ThMn7O12 [Pm, #6]
functional: DFT-r2SCAN
magnetic moment: 9.0 μB per formula unit

ZrBi2O5 [C2, #5]
functional: r2SCAN+rVV10
magnetic moment: 0.00 μB/formula unit

Hg3SeS2 [C2, #5]
functional: DFT-HSE06
total magnetic moment: 0.00 μB per formula unit

In2MnF6 [Imma, #74]
functional: r2SCAN+U
magnetic moment: 0.00 μB/formula unit